Within DFT (r2SCAN), TaMnNiPt (Pmmm) is found to have a d ln M/d ln V of 1.52 and a bulk modulus B of 211 GPa.
Co5Ir (Cmmm) was studied in DFT (r2SCAN), where its d ln M/d ln V equals 0.61 and its bulk modulus B equals 209 GPa.
HfTaFe2 (Fm-3m) was studied in DFT (r2SCAN), where its d ln M/d ln V equals 2.23 and its bulk modulus B equals 184 GPa.
NiRhPtGa (I-4m2) was studied in DFT (r2SCAN), where its d ln M/d ln V equals 1.28 and its bulk modulus B equals 219 GPa.